r2SCAN with HSE06 band edges predicts that YSe/AlN(000$\bar{1}$) (remark: this method failed its lab check) has an electron barrier of 2.00 eV and a hole barrier of 3.61 eV.
PBEsol+DMFT predicts that Zr3TiN4 (space group C2/m) has a largest lasting moment of a d shell in the paramagnet of 0.144 μB and a largest instantaneous moment of a d shell of 1.428 μB.
r2SCAN+rVV10 with HSE06 band edges predicts that a film of CaO(100) on BeSe(110), fit 2 has a valence offset (film less substrate) of 1.19 eV and a conduction offset (film less substrate) of 3.16 eV.
r2SCAN predicts that orthorhombic Sn$_{4}$Cu$_{4}$La$_{3}$ (space group No. 71) has an electrons per atom (filled shells, Sn 5s) of 1.4, a band centre from the Fermi level (filled shells, Sn 5s) of -7.37 eV, an electrons per atom (filled shells, Sn 5p) of 3.1 and a band centre from the Fermi level (filled shells, Sn 5p) of -2.16 eV.
r2SCAN+rVV10 gives NiF$_{2}$(100)/Mg$_{2}$Si(110) a work of separation of 1.64 J/m², a shortest distance across of 1.91 Å and an interface dipole of 1.39 eV.
r2SCAN+rVV10 with HSE06 band edges gives Sn at the In position (Sn$_{\mathrm{In}}$) in cubic GaIn$_{7}$P$_{8}$ (space group No. 216) (site 4a at 0 0 0, in the growth that favours it most) a formation energy with Fermi level in mid gap of -0.14 eV.
r2SCAN predicts that orthorhombic CuCo$_{3}$Y$_{4}$ (space group No. 25) (remark: the magnetic order is undecided) has a largest atomic moment of 1.52 μB, a magnetisation of 0.00 T and a size of the spin polarisation at Fermi level of 0.00 %.
PBEsol gives CaY2Zn2 (space group P4/mbm) an energy of formation of -0.20 eV/atom.
r2SCAN+rVV10 predicts that Cu(100)/Sr$_{4}$P$_{2}$O(001) (remark: this method failed a lab check: work of separation) has a work of separation of 1.38 J/m².
r2SCAN gives orthorhombic MnMoW$_{2}$B$_{4}$ (space group No. 25) a quadrupole coupling size (Mn) of 12.5 MHz and a highest NQR line (Mn) of 3.75 MHz.
HISS predicts that tetragonal RhTi$_{2}$ (space group No. 139) (-1.2% biaxial strain in the (001) plane) has a lowest optical phonon at the zone centre (negative if imaginary) of 185.7 cm⁻¹.
r2SCAN+rVV10 predicts that ZrAl$_{3}$(101)/BeS(110) (remark: this method failed a lab check: work of separation) has a work of separation of 0.940 J/m².